Calculated properties

We ran DFT-r2SCAN on C2 Gd2 Re1 [No. 62] and found that its volumetric mass density is 10.20 g/cm^3 and its atomisation energy per atom is 6.63 eV atom⁻¹.

When SrGeP2Se6 [P21] is calculated with r²SCAN+rVV10, the volumetric mass density is 4.45 g/cm^3, the energy above the convex hull of competing phases is 40 meV/atom and the atomisation energy per atom is 3.57 eV atom⁻¹.

When rock-salt SrTe [Fm-3m] (-0.8% biaxial strain in the (001) plane) is calculated with DFT-PBEsol, the volumetric mass density is 5.010 g/cm^3, the mean nearest-neighbour distance is 3.281 Å, the shortest Te–neighbor distance in the first coordination shell is 3.281 Å, the longest Te bond length in the first coordination shell is 3.314 Å and the strain component in the direction normal to (001) is 0.193 %. When unstrained SrTe (rock-salt, Fm-3m) is measured, the density is 4.83 g/cm³.

When Fe1 La2 Mn1 Si2 [No. 115] is calculated with DFT-r2SCAN, the volumetric mass density is 5.75 g/cm^3, the energy above the convex hull of competing phases is 60 meV/atom, the atomisation energy per atom is 4.70 eV atom⁻¹ and the DOS(E_F) is 0.61 per eV per atom.